Calculated properties

R-3m Ba3V2O8(0001) on P-3m1 MgCl2(0001)
functional: r2SCAN+rVV10
ideal work of separation (W_sep): 0.209 J m⁻²
shortest film–substrate distance: 3.34 Å
interfacial dipole: -0.0593 eV

Sc₃AuO₆ (P-1, No. 2), at T = 300 K
functional: DFT-r2SCAN
Λ_median of heat-carrying phonons: 40 nm
thermal-conductivity-weighted median phonon group velocity: 3.4 km s⁻¹
median lifetime of heat-carrying phonons: 11 ps

Mg3PtGa3Ge2 (P-62m)
functional: DFT-r2SCAN
modulus of elasticity in shear: 40.0 GPa
E-modulus: 104 GPa
Poisson ratio (ν): 0.29
density: 6.53 g/cm^3
modulus of hydrostatic compression: 83.9 GPa
universal anisotropy index A^U: 0.01

ZnAg₂Tc (Fm-3m, No. 225)
functional: DFT-r2SCAN
calculated band gap E_g: 0.00 eV

NbGaSr₂O₆ (I4/m, No. 87), Mg on the Ga site (MgGa), at the allowed chemical potentials that minimize its formation energy
functional: r2SCAN with HSE06 band edges
E_f(q = +1, E_F = E_VBM): 1.13 eV
E_f(q = -1, E_F = E_VBM): 2.01 eV

Pd₂Pt (P-3m1, No. 164), +2% (0001) biaxial strain
functional: DFT-HSE06
minimum optical phonon frequency ω_min at the Γ point (imaginary modes negative): 84.07 1/cm

InAl2P3 (Cmc21)
functional: r2SCAN+rVV10
incompressibility: 85 GPa

VMoO5 (Cm)
functional: r2SCAN+U and HSE06
maximum thickness-shear-mode (TSM) coupling coefficient k²: 7.4 %
maximum e_31,f of a clamped film: 1.20 C m⁻²
highest figure of merit for piezoelectric energy harvesting: 8.7 GPa

CrZnTlF₆ (P312, No. 149)
functional: r2SCAN+SOC
magnetic anisotropy constant K: 0.013 MJ/m³
magnetic anisotropy ΔE: 0.012 meV per magnetic atom
spin magnetization: 0.24 T

Co₂Ti (P6₃/mmc, No. 194)
functional: DFT-r2SCAN
interband contribution to ε_2 at 0.5 eV: 103
interband contribution to ε_2 at 0.75 eV: 82
interband contribution to ε_2 at 1 eV: 54
interband contribution to ε_2 at 1.25 eV: 44
interband contribution to ε_2 at 1.5 eV: 32
interband contribution to ε_2 at 2 eV: 23

HfZrCuIn (P4mm)
functional: DFT-r2SCAN
density of states at the Fermi level: 0.63 per eV per atom

Nb₅C₆ (Cmmm, No. 65)
functional: DFT-r2SCAN
average volume per atom: 12.0 Å^3/atom

Bi₂Y₂GdLa (C2/m, No. 12)
functional: DFT-HSE06
average volume per atom: 30.5 Å^3/atom

NaFe2(HPO4)(PO4) (P-1)
functional: r2SCAN+U
Curie–Weiss temperature: -17 K

Zn₂MgS₃ (Imm2, No. 44), at T = 600 K
functional: DFT-r2SCAN
intragrain lattice thermal conductivity along a for a grain size of 100 nm: 4.8 W/(m·K)
intragrain lattice thermal conductivity along b for a grain size of 100 nm: 3.6 W/(m·K)
lattice thermal conductivity along the c axis within a single 100 nm grain: 3.6 W/(m·K)

PdMnO₄ (Fdd2, No. 43)
functional: r2SCAN+U
density: 6.35 g/cm^3

Cu₂BaTe₂ (Pnma, No. 62)
functional: GW (G0W0@r2SCAN)
quasi-particle pole strength at the valence band top: 0.74
Z factor at the conduction band edge: 0.78

MgSnTeO6 (P321), electrons
functional: HSE06+SOC
thermoelectric power at 300 K and a carrier density of 1e+18 cm⁻³: -354 μV K⁻¹
thermoelectric power at 300 K and a carrier density of 1e+19 cm⁻³: -169 μV K⁻¹
thermoelectric power at 300 K and a carrier density of 1e+20 cm⁻³: -48 μV K⁻¹

C₈H₂CrN₂O₅ (C2/c, No. 15)
functional: r2SCAN+rVV10
formation energy: -0.30 eV/atom

cubic perovskite caesium magnesium fluoride
functional: DFT-r2SCAN
cesium phonon band centre: 101 1/cm
magnesium phonon band centre: 277 1/cm
fluorine phonon band centre: 251 1/cm

YNbN2 (P63/mmc)
functional: HISS
minimum optical phonon frequency ω_min at the Γ point (imaginary modes negative): 123.1 1/cm

Sn₂Ba₅ (Ibam, No. 72)
functional: DFT-r2SCAN
average volume per atom: 44.4 Å^3/atom

Ni₃La₄Sb₈ (P-4m2, No. 115), neutral missing Ni atom (VNi) (site 2 of 3), 30-atom simulation cell
functional: PBEsol+DMFT
largest long-lived d-shell local moment in the paramagnetic state: 0.093 μ_B
largest equal-time local magnetic moment of any d shell: 0.970 μ_B

CdNa₂SbH (P4/mmm, No. 123)
functional: vdW-DF2
minimum optical phonon frequency ω_min at the Γ point (imaginary modes negative): -170.8 1/cm